Simulation summary

Calculations on Sr3Mn2NbO9 in P-3m1 with r²SCAN+U shifted to the HSE06 gap yield a computed excess of the optical onset over the energy gap of 0.21 eV, an E_onset (direct absorption, α = 10/μm) of 1.95 eV and a theoretical maximum power conversion efficiency of a 0.5 μm thick solar cell from direct absorption of 23.1 %. With r²SCAN+rVV10 shifted to the HSE06 gap, we obtain for orthorhombic FrRbS₂ in Imm2 a computed excess of the optical onset over the energy gap of 0.37 eV, an E_onset (direct absorption, α = 10/μm) of 4.39 eV, an α_dir(589 nm) of 0.00 per μm and a theoretical maximum power conversion efficiency of a 0.5 μm thick solar cell from direct absorption of 4.6 %. Calculations on Na2CaCeSe4 in P2/m with r²SCAN+rVV10 shifted to the HSE06 gap yield a computed excess of the optical onset over the energy gap of 0.40 eV, an E_onset (direct absorption, α = 10/μm) of 2.58 eV, an α_dir(589 nm) of 0.51 per μm and a theoretical maximum power conversion efficiency of a 0.5 μm thick solar cell from direct absorption of 16.1 %. Calculations on monoclinic Na₃Nd₂AcTe₆ in C2/m with r²SCAN+rVV10 shifted to the HSE06 gap (remark: 4f levels left out) yield a computed excess of the optical onset over the energy gap of 0.80 eV, an E_onset (direct absorption, α = 10/μm) of 2.81 eV, an α_dir(589 nm) of 0.00 per μm and a theoretical maximum power conversion efficiency of a 0.5 μm thick solar cell from direct absorption of 6.6 %. Calculations on orthorhombic Cs₂HfTe₃ in Cmcm with r²SCAN+rVV10 shifted to the HSE06 gap yield a computed excess of the optical onset over the energy gap of 0.00 eV, an E_onset (direct absorption, α = 10/μm) of 1.67 eV, an α_dir(589 nm) of 5.6 per μm and a theoretical maximum power conversion efficiency of a 0.5 μm thick solar cell from direct absorption of 30.3 %. With r²SCAN+rVV10 shifted to the HSE06 gap, we obtain for orthorhombic KGaSb₄ in Pnma a computed excess of the optical onset over the energy gap of 0.14 eV, an E_onset (direct absorption, α = 10/μm) of 1.98 eV, an α_dir(589 nm) of 17 per μm and a theoretical maximum power conversion efficiency of a 0.5 μm thick solar cell from direct absorption of 22.1 %. With r²SCAN+U shifted to the HSE06 gap, we obtain for rhombohedral Sr₉Ni₇O₂₁ in R-3c a computed excess of the optical onset over the energy gap of 0.04 eV, an E_onset (direct absorption, α = 10/μm) of 3.11 eV, an α_dir(589 nm) of 0.00 per μm and a theoretical maximum power conversion efficiency of a 0.5 μm thick solar cell from direct absorption of 8.8 %. Calculations on monoclinic NaGeWO₅ in C2/c with r²SCAN+U shifted to the HSE06 gap yield a computed excess of the optical onset over the energy gap of 0.48 eV, an E_onset (direct absorption, α = 10/μm) of 1.68 eV, an α_dir(589 nm) of 4.2 per μm and a theoretical maximum power conversion efficiency of a 0.5 μm thick solar cell from direct absorption of 18.6 %. With r²SCAN+rVV10 shifted to the HSE06 gap, we obtain for orthorhombic Cs₂TiS₃ in Cmcm a computed excess of the optical onset over the energy gap of 0.00 eV, an E_onset (direct absorption, α = 10/μm) of 2.30 eV, an α_dir(589 nm) of 0.00 per μm and a theoretical maximum power conversion efficiency of a 0.5 μm thick solar cell from direct absorption of 17.9 %. Calculations on triclinic KSn₂VBr₈ in P-1 with r²SCAN+U+rVV10 shifted to the HSE06 gap yield a computed excess of the optical onset over the energy gap of 0.05 eV, an E_onset (direct absorption, α = 10/μm) of 4.06 eV, an α_dir(589 nm) of 0.00 per μm and a theoretical maximum power conversion efficiency of a 0.5 μm thick solar cell from direct absorption of 15.4 %. Calculations on orthorhombic SrCaMn₂O₆ in Cmmm with r²SCAN+U shifted to the HSE06 gap yield a computed excess of the optical onset over the energy gap of 0.40 eV, an E_onset (direct absorption, α = 10/μm) of 2.56 eV, an α_dir(589 nm) of 0.00 per μm and a theoretical maximum power conversion efficiency of a 0.5 μm thick solar cell from direct absorption of 11.8 %. Calculations on Rb2Pu3VO12 in P1 with r²SCAN shifted to the HSE06 gap yield a computed excess of the optical onset over the energy gap of 0.11 eV, an E_onset (direct absorption, α = 10/μm) of 4.00 eV, an α_dir(589 nm) of 0.00 per μm and a theoretical maximum power conversion efficiency of a 0.5 μm thick solar cell from direct absorption of 8.1 %. Calculations on rhombohedral BiCuP₂Se₆ in R-3 with r²SCAN+rVV10 shifted to the HSE06 gap yield a computed excess of the optical onset over the energy gap of 0.59 eV, an E_onset (direct absorption, α = 10/μm) of 2.60 eV, an α_dir(589 nm) of 0.14 per μm and a theoretical maximum power conversion efficiency of a 0.5 μm thick solar cell from direct absorption of 12.8 %. With r²SCAN shifted to the HSE06 gap, we obtain for tetragonal Zr₃Pd₄Bi₂Sb₂ in I-42m a computed excess of the optical onset over the energy gap of 0.83 eV, an E_onset (direct absorption, α = 10/μm) of 1.64 eV, an α_dir(589 nm) of 52 per μm and a theoretical maximum power conversion efficiency of a 0.5 μm thick solar cell from direct absorption of 9.1 %. Calculations on LiAgO2 in P42/mmc with r²SCAN shifted to the HSE06 gap yield a computed excess of the optical onset over the energy gap of 0.98 eV, an E_onset (direct absorption, α = 10/μm) of 3.26 eV, an α_dir(589 nm) of 0.00 per μm and a theoretical maximum power conversion efficiency of a 0.5 μm thick solar cell from direct absorption of 2.4 %. With r²SCAN shifted to the HSE06 gap + spin-orbit coupling, we obtain for Pb4Bi2S7 in R-3m a computed excess of the optical onset over the energy gap of 0.00 eV, an E_onset (direct absorption, α = 10/μm) of 1.50 eV, an α_dir(589 nm) of 34 per μm and a theoretical maximum power conversion efficiency of a 0.5 μm thick solar cell from direct absorption of 15.9 %. Calculations on Na2LiGaP2 in Cmce with r²SCAN shifted to the HSE06 gap yield a computed excess of the optical onset over the energy gap of 0.05 eV, an E_onset (direct absorption, α = 10/μm) of 2.94 eV, an α_dir(589 nm) of 0.00 per μm and a theoretical maximum power conversion efficiency of a 0.5 μm thick solar cell from direct absorption of 15.7 %. With r²SCAN+rVV10 shifted to the HSE06 gap, we obtain for monoclinic Rb₃Sr₂NpSe₆ in C2/m a computed excess of the optical onset over the energy gap of 0.32 eV, an E_onset (direct absorption, α = 10/μm) of 1.94 eV, an α_dir(589 nm) of 13 per μm and a theoretical maximum power conversion efficiency of a 0.5 μm thick solar cell from direct absorption of 24.5 %. With r²SCAN+rVV10 shifted to the HSE06 gap, we obtain for tetragonal Cu₂InAlTe₄ in I-42m a computed excess of the optical onset over the energy gap of 0.05 eV, an E_onset (direct absorption, α = 10/μm) of 2.11 eV, an α_dir(589 nm) of 9.8 per μm and a theoretical maximum power conversion efficiency of a 0.5 μm thick solar cell from direct absorption of 30.7 %. With r²SCAN shifted to the HSE06 gap + spin-orbit coupling, we obtain for orthorhombic Pb₂SnS₄ in Cmmm a computed excess of the optical onset over the energy gap of 0.82 eV, an E_onset (direct absorption, α = 10/μm) of 2.11 eV, an α_dir(589 nm) of 10 per μm and a theoretical maximum power conversion efficiency of a 0.5 μm thick solar cell from direct absorption of 7.0 %. With r²SCAN+rVV10 shifted to the HSE06 gap, we obtain for tetragonal KMgAs in P4/nmm a computed excess of the optical onset over the energy gap of 0.09 eV, an E_onset (direct absorption, α = 10/μm) of 3.13 eV, an α_dir(589 nm) of 1.0 per μm and a theoretical maximum power conversion efficiency of a 0.5 μm thick solar cell from direct absorption of 18.9 %. With r²SCAN+rVV10 shifted to the HSE06 gap, we obtain for triclinic TaTe₂Cl₆ in P-1 a computed excess of the optical onset over the energy gap of 0.00 eV, an E_onset (direct absorption, α = 10/μm) of 1.45 eV and a theoretical maximum power conversion efficiency of a 0.5 μm thick solar cell from direct absorption of 32.9 %. With r²SCAN shifted to the HSE06 gap + spin-orbit coupling, we obtain for rhombohedral CsRb₂Np₃O₁₂ in R-3m a computed excess of the optical onset over the energy gap of 0.23 eV, an E_onset (direct absorption, α = 10/μm) of 3.19 eV, an α_dir(589 nm) of 0.00 per μm and a theoretical maximum power conversion efficiency of a 0.5 μm thick solar cell from direct absorption of 10.3 %. Calculations on orthorhombic Ce₂OSBr₂ in Pmc2₁ with r²SCAN+rVV10 shifted to the HSE06 gap yield a computed excess of the optical onset over the energy gap of 0.01 eV, an E_onset (direct absorption, α = 10/μm) of 5.32 eV, an α_dir(589 nm) of 0.00 per μm and a theoretical maximum power conversion efficiency of a 0.5 μm thick solar cell from direct absorption of 8.9 %. With r²SCAN+rVV10 shifted to the HSE06 gap, we obtain for trigonal WMoSe₂S₂ in P3m1 a computed excess of the optical onset over the energy gap of 0.95 eV, an E_onset (direct absorption, α = 10/μm) of 2.10 eV, an α_dir(589 nm) of 10 per μm and a theoretical maximum power conversion efficiency of a 0.5 μm thick solar cell from direct absorption of 10.8 %. Calculations on orthorhombic CsNaPdBi₂ in Cmcm with r²SCAN shifted to the HSE06 gap + spin-orbit coupling yield a computed excess of the optical onset over the energy gap of 0.27 eV, an E_onset (direct absorption, α = 10/μm) of 1.09 eV, an α_dir(589 nm) of 49 per μm and a theoretical maximum power conversion efficiency of a 0.5 μm thick solar cell from direct absorption of 16.0 %. Calculations on Ca5P3 in Pnma with r²SCAN+rVV10 shifted to the HSE06 gap yield a computed excess of the optical onset over the energy gap of 0.17 eV, an E_onset (direct absorption, α = 10/μm) of 1.41 eV, an α_dir(589 nm) of 5.7 per μm and a theoretical maximum power conversion efficiency of a 0.5 μm thick solar cell from direct absorption of 25.1 %. With r²SCAN+rVV10 shifted to the HSE06 gap, we obtain for monoclinic Rb₂BaPaS₄ in P2/m a computed excess of the optical onset over the energy gap of 0.15 eV, an E_onset (direct absorption, α = 10/μm) of 4.70 eV, an α_dir(589 nm) of 0.00 per μm and a theoretical maximum power conversion efficiency of a 0.5 μm thick solar cell from direct absorption of 13.7 %. With r²SCAN+rVV10 shifted to the HSE06 gap, we obtain for orthorhombic CsBi₂CuS₄ in Cmc2₁ a computed excess of the optical onset over the energy gap of 0.06 eV, an E_onset (direct absorption, α = 10/μm) of 2.25 eV, an α_dir(589 nm) of 6.1 per μm and a theoretical maximum power conversion efficiency of a 0.5 μm thick solar cell from direct absorption of 29.0 %. With r²SCAN+rVV10 shifted to the HSE06 gap, we obtain for orthorhombic SbSCl in Pnma a computed excess of the optical onset over the energy gap of 0.41 eV, an E_onset (direct absorption, α = 10/μm) of 3.34 eV, an α_dir(589 nm) of 0.00 per μm and a theoretical maximum power conversion efficiency of a 0.5 μm thick solar cell from direct absorption of 7.5 %. With r²SCAN shifted to the HSE06 gap, we obtain for monoclinic Sr₂Ru₃O₈ in C2/m a computed excess of the optical onset over the energy gap of 0.08 eV and a theoretical maximum power conversion efficiency of a 0.5 μm thick solar cell from direct absorption of 22.2 %. Calculations on NbIrSe4 in Cm with r²SCAN+rVV10 shifted to the HSE06 gap yield a computed excess of the optical onset over the energy gap of 0.14 eV, an E_onset (direct absorption, α = 10/μm) of 1.12 eV, an α_dir(589 nm) of 15 per μm and a theoretical maximum power conversion efficiency of a 0.5 μm thick solar cell from direct absorption of 20.0 %.